DFT results

WCrNi6 (space group Pmm2), under uniaxial strain of +1% in the [010] direction by PBEsol => longest distance from Cr to its first shell of neighbours 2.507 Å, mean transverse strain -0.266 %